Simulation summary

* In4AsP3 (P-43m), Si on P's site, in the growth that favours it most: r2SCAN+rVV10 with HSE06 band edges midgap formation energy 0.98 eV
* K2AgAs3Se6 (P21/c), Se vacancy, site 4e at 0.09 0.22 0.06, in the growth that favours it most: r2SCAN+rVV10 with HSE06 band edges (remark: further charges may be stable) midgap formation energy 1.36 eV
* RbMgAsI6 (P312), Li on Mg's site, in equilibrium with the phases into which the crystal would decompose: r2SCAN+rVV10 with HSE06 band edges (remark: further charges may be stable) midgap formation energy 0.05 eV
* cubic spinel Ge<sub>3</sub>N<sub>4</sub>, Ge-site As (As<sub>Ge</sub>), site 16d at 0.5 0.5 0.5, in equilibrium with the phases into which the crystal would decompose: r2SCAN with HSE06 band edges midgap formation energy 1.35 eV
* trigonal CaAs<sub>2</sub>O<sub>6</sub> (P-31m, trigonal), As vacancy (V<sub>As</sub>), in the growth that favours it most: r2SCAN with HSE06 band edges midgap formation energy 8.11 eV
* cubic gallium aluminum antimonide Ga<sub>7</sub>AlSb<sub>8</sub> (F-43m, cubic), antisite Al on the Ga sublattice (Al<sub>Ga</sub>), site 24g at 0.0 0.25 0.25, in the growth that favours it most: r2SCAN+rVV10 with HSE06 band edges midgap formation energy 0.04 eV
* wurtzite-stannite Cu<sub>2</sub>MgSiS<sub>4</sub>, antisite Cu on the Mg sublattice (Cu<sub>Mg</sub>), in the growth that favours it most: r2SCAN with HSE06 band edges midgap formation energy -0.39 eV
* monoclinic Sr<sub>3</sub>Si<sub>2</sub>As<sub>4</sub> (C2/c, monoclinic), As-site Se (Se<sub>As</sub>), site 8f at 0.24 0.43 0.25, in the growth that favours it most: r2SCAN+rVV10 with HSE06 band edges midgap formation energy 0.63 eV
* tetragonal zinc tin selenide Zn<sub>2</sub>SnSe<sub>4</sub> (I-4, tetragonal), antisite Se on the Zn sublattice (Se<sub>Zn</sub>), site 2c at 0 0.5 0.25, in the growth that favours it most: r2SCAN+rVV10 with HSE06 band edges midgap formation energy 1.55 eV
* orthorhombic ZnSiN<sub>2</sub>, antisite N on the Si sublattice (N<sub>Si</sub>), in the growth that favours it most: r2SCAN with HSE06 band edges midgap formation energy 8.97 eV
* rhombohedral Cd<sub>4</sub>TeSe<sub>3</sub> (R3m, rhombohedral), Te-site F (F<sub>Te</sub>), in the growth that favours it most: r2SCAN+rVV10 with HSE06 band edges midgap formation energy 0.46 eV
* rhombohedral GeSb<sub>2</sub>Te<sub>4</sub> (R3m, rhombohedral), Ge vacancy (V<sub>Ge</sub>), in the growth that favours it most: r2SCAN+rVV10 with HSE06 band edges (remark: further charges may be stable) midgap formation energy 0.18 eV
* orthorhombic MgTe<sub>2</sub>O<sub>5</sub> (Pbcn, orthorhombic), O-site N (N<sub>O</sub>), site 4c at 0 0.44 0.25, in the growth that favours it most: r2SCAN with HSE06 band edges (remark: further charges may be stable) midgap formation energy 2.42 eV
* monoclinic copper indium tungsten oxide CuInW<sub>2</sub>O<sub>8</sub> (C2/c, monoclinic), Cu-site Mg (Mg<sub>Cu</sub>), in the growth that favours it most: r2SCAN with HSE06 band edges (remark: further charges may be stable) midgap formation energy 0.38 eV
* monoclinic Ag<sub>2</sub>Al<sub>2</sub>Se<sub>3</sub>S (C2, monoclinic), S-site N (N<sub>S</sub>), in the growth that favours it most: r2SCAN with HSE06 band edges (remark: further charges may be stable) midgap formation energy 1.97 eV
* rhombohedral HgGa<sub>4</sub>As<sub>4</sub>Se (R3m, rhombohedral), Hg-site Tm (Tm<sub>Hg</sub>), in the growth that favours it most: r2SCAN+rVV10 with HSE06 band edges midgap formation energy 1.46 eV
* monoclinic SbAs<sub>3</sub>Te<sub>6</sub> (P2<sub>1</sub>/m, monoclinic), As vacancy (V<sub>As</sub>), site 2e at 0.58 0.25 0.63, in the growth that favours it most: r2SCAN+rVV10 with HSE06 band edges midgap formation energy 0.44 eV
* α-HgS, S self-interstitial (S<sub>i</sub>), in the growth that favours it most: r2SCAN+rVV10 with HSE06 band edges (remark: further charges may be stable) midgap formation energy 1.38 eV
* rhombohedral barium scandium oxide Ba<sub>3</sub>Sc<sub>4</sub>O<sub>9</sub> (R-3m, rhombohedral), Sc-site Fe (Fe<sub>Sc</sub>), site 6c at 0 0 0.28, in the growth that favours it most: r2SCAN with HSE06 band edges (remark: further charges may be stable) midgap formation energy 0.56 eV
* orthorhombic calcium indium arsenide Ca<sub>3</sub>In<sub>2</sub>As<sub>4</sub> (Pnnm, orthorhombic), antisite In on the As sublattice (In<sub>As</sub>), site 4g at 0.23 0.83 0, in the growth that favours it most: r2SCAN+rVV10 with HSE06 band edges midgap formation energy 1.56 eV
* triclinic yttrium silver gallium sulfide YAg<sub>2</sub>GaS<sub>4</sub> (P1, triclinic), S vacancy (V<sub>S</sub>), site 1a at 0.35 0.31 0.65, in the growth that favours it most: r2SCAN with HSE06 band edges (remark: further charges may be stable) midgap formation energy 1.88 eV
* skutterudite CeFe4P12, V_Fe, at the allowed chemical potentials that minimize its formation energy: r2SCAN with HSE06 band edges midgap formation energy 3.18 eV
* orthorhombic yttrium tungsten oxide Y<sub>2</sub>WO<sub>6</sub> (P2<sub>1</sub>2<sub>1</sub>2<sub>1</sub>, orthorhombic), O-site N (N<sub>O</sub>), site 4a at 0.18 0.64 0.82, in the growth that favours it most: r2SCAN with HSE06 band edges (remark: further charges may be stable) midgap formation energy 2.08 eV
* orthorhombic palladium fluoride PdF<sub>4</sub> (Fdd2, orthorhombic), Pd self-interstitial (Pd<sub>i</sub>), in equilibrium with the phases into which the crystal would decompose: r2SCAN with HSE06 band edges (remark: further charges may be stable) midgap formation energy 2.14 eV
* monoclinic Ba<sub>2</sub>Ti<sub>4</sub>O<sub>9</sub>F<sub>2</sub> (C2/m, monoclinic), Ba-site Ho (Ho<sub>Ba</sub>), in the growth that favours it most: r2SCAN with HSE06 band edges (remark: further charges may be stable) midgap formation energy -0.79 eV
* orthorhombic barium yttrium copper telluride BaYCuTe<sub>3</sub> (Cmcm, orthorhombic), Te vacancy (V<sub>Te</sub>), site 8f at 0 0.36 0.56, in the growth that favours it most: r2SCAN+rVV10 with HSE06 band edges (remark: further charges may be stable) midgap formation energy 2.66 eV
* tetragonal Zn<sub>2</sub>GeSiN<sub>4</sub> (I-4, tetragonal), N-site C (C<sub>N</sub>), in equilibrium with the phases into which the crystal would decompose: r2SCAN with HSE06 band edges midgap formation energy 2.70 eV
* orthorhombic mercury cadmium sulfide HgCdS<sub>2</sub> (Pmn2<sub>1</sub>, orthorhombic), H at an interstitial site (H<sub>i</sub>), in the growth that favours it most: r2SCAN+rVV10 with HSE06 band edges midgap formation energy 0.73 eV
* SrZnAsF (P4/nmm), Zn vacancy, in the growth that favours it most: r2SCAN with HSE06 band edges midgap formation energy 0.27 eV
* orthorhombic zinc tin phosphide ZnSnP<sub>14</sub> (Pnma, orthorhombic), P-site As (As<sub>P</sub>), site 8d at 0.14 0.05 0.12, in the growth that favours it most: r2SCAN with HSE06 band edges midgap formation energy 0.10 eV
* rhombohedral Zn<sub>2</sub>SeS (R3m, rhombohedral), antisite Se on the S sublattice (Se<sub>S</sub>), in the growth that favours it most: r2SCAN with HSE06 band edges midgap formation energy -0.09 eV
* orthorhombic potassium copper zirconium selenide KCuZrSe<sub>3</sub> (Cmcm, orthorhombic), antisite Cu on the Zr sublattice (Cu<sub>Zr</sub>), in the growth that favours it most: r2SCAN with HSE06 band edges (remark: further charges may be stable) midgap formation energy 0.48 eV